Formula & Symmetry & Case & Functional & Result \\
\hline
Ta4Re & #166 & - & HSE06 & lowest optical phonon at the zone centre (negative if imaginary) 142.7 cm⁻¹ \\
RuCo2Ni2 & #166 & +0.8% biaxial strain in the (0001) plane & r2SCAN & lowest optical phonon at the zone centre (negative if imaginary) 80.69 cm⁻¹ \\
rutile GeO2 & P42/mnm & +1.5% shear strain between [001] and [110] & rigid-ion Morse (force field) & lowest optical phonon at the zone centre (negative if imaginary) 216.6 cm⁻¹ \\
CaCd2ZnSe4 & #160 & - & HSE06 & lowest optical phonon at the zone centre (negative if imaginary) 21.58 cm⁻¹ \\
HgCd3Se4 & #215 & - & HSE06 & lowest optical phonon at the zone centre (negative if imaginary) 32.14 cm⁻¹ \\
Zn2STe & #160 & - & r2SCAN & lowest optical phonon at the zone centre (negative if imaginary) 36.75 cm⁻¹ \\
ZrCuAg2 & #139 & - & LDA & lowest optical phonon at the zone centre (negative if imaginary) 136.7 cm⁻¹ \\
AsCl2Br & #1 & - & rVV10 & lowest optical phonon at the zone centre (negative if imaginary) 55.69 cm⁻¹ \\
CuNiP & #129 & - & PBEsol & lowest optical phonon at the zone centre (negative if imaginary) 70.97 cm⁻¹ \\
TiGeO4 & #119 & -2.4% biaxial strain in the (110) plane & SG4 & lowest optical phonon at the zone centre (negative if imaginary) 175.4 cm⁻¹; mean electronic relative permittivity 5.289; long-wavelength refractive index (mean over directions) 2.300 \\
GeBiTe3 & R-3 & +3% uniaxial strain along [1-100] & r2SCAN+D3(BJ) & lowest optical phonon at the zone centre (negative if imaginary) 30.65 cm⁻¹ \\
Cs2LiInCl6 & #164 & - & vdW-DF-cx & lowest optical phonon at the zone centre (negative if imaginary) 42.23 cm⁻¹ \\